tetragonal MgNb5O8 (space group P4/m, no. 83) | r2SCAN | average volume per atom: 12.3 Å³/atom
tetragonal ordered Cu3Ta0.6Nb0.4S4 (space group P-42m, no. 111) | r²SCAN shifted to the HSE06 gap | refractive index extrapolated to infinite wavelength: 2.50 | high-frequency relative permittivity: 6.27 | real part of the complex refractive index at 589 nm: 2.69 | Δn (long-wavelength limit): 0.000 | Δn at 589 nm: 0.000 | Abbe number Vd: 10
monoclinic Nb2TaTi5 (space group Cm, no. 8) | r2SCAN | unscreened Drude plasma energy: 4.18 eV | minimum Drude plasma frequency over polarization directions: 4.06 eV | energy of the lowest plasmon mode: 10.21 eV | −Re(ε)/Im(ε) at a wavelength of 633 nm: 0.05 | solar absorptance at zero transmittance: 37 % | T_vis of a 10 nm film: 22 %
LuO3Ti perovskite | r²SCAN+U | calculated bandgap: 1.27 eV
tetragonal Pd2Si2Sr (space group I4/mmm, no. 139) | r2SCAN | heat of formation: -0.76 eV per atom
rhombohedral AsBiTi2 (space group R-3m, no. 166) | PBEsol | bulk elastic modulus: 101 GPa
tetragonal ordered Mg0.25Hg0.25Zn0.5Se (space group P-4m2, no. 115) | PBEsol | average volume per atom: 24.8 Å³/atom
SrOs2O6 (space group P-31m) | LDA | Hill-averaged shear modulus GH: 36.37 GPa | VRH Young's modulus: 98.08 GPa | C11: 226.6 GPa | C12: 161.6 GPa | C13: 73.14 GPa | C33: 88.50 GPa
monoclinic CsO8Sb2Ta (space group C2/m, no. 12) | TASK | threshold energy for strong absorption (10 per micrometer): 4.862 eV | optical reflectivity at a wavelength of 589 nm: 7.521 % | real part of the complex refractive index at 589 nm: 1.756 | k at 589 nm: 0.000 | real part of the complex refractive index at 193 nm: 1.970 | k at 193 nm: 0.754
La2CuP2O (space group C2/m) | r2SCAN | single-crystal elastic constant C44: 35.6 GPa | single-crystal elastic constant C55: 35.6 GPa | single-crystal elastic constant C66: 47.5 GPa | single-crystal elastic constant C15: -9.2 GPa | single-crystal elastic constant C25: 14.5 GPa | single-crystal elastic constant C35: -11.9 GPa
tetragonal F2Pd5Si2 (space group I4/mmm, no. 139) | r2SCAN | net magnetic moment μ: 0.00 μ_B/atom
monoclinic AgFO3S (space group C2/m, no. 12) | r²SCAN+rVV10 | Ag 4d electron count per atom (filled states): 9.9 | centroid of the occupied Ag 4d PDOS (E_VBM = 0): -0.85 eV | S 3p electron count per atom (filled states): 1.3 | centroid of the occupied S 3p PDOS (E_VBM = 0): -7.20 eV | O 2p electron count per atom (filled states): 4.9 | centroid of the occupied O 2p PDOS (E_VBM = 0): -3.99 eV
trigonal BiCu3 (space group P-3m1, no. 164) | r²SCAN+rVV10 | main component Vzz of the EFG tensor at Bi: -2.57 ×10²¹ V/m² | EFG asymmetry (Bi): 0.00 | abs(CQ) for Bi: 26.2 MHz | max. NQR freq. (Bi): 4.37 MHz
orthorhombic BrLuTe (space group Pmmn, no. 59) | HSE06 | calculated bandgap: 1.89 eV
trigonal ordered Mg0.125Cd0.25Zn0.625O (space group P3m1, no. 156) | PET-OMat-S+D3(BJ) (machine-learned potential) | Hill-averaged shear modulus GH: 34.23 GPa | VRH Young's modulus: 93.71 GPa | C11: 161.0 GPa | C12: 94.72 GPa | C13: 90.80 GPa | C33: 202.2 GPa
rhombohedral InNb4Se4Te4 (space group R3m, no. 160) | r²SCAN+rVV10 | shear modulus G: 17.1 GPa | modulus of elasticity in tension: 46.7 GPa | Poisson's ratio: 0.36 | D_calc: 6.35 g/cm3 | bulk modulus B: 56.8 GPa | elastic anisotropy index Aᵁ: 1.6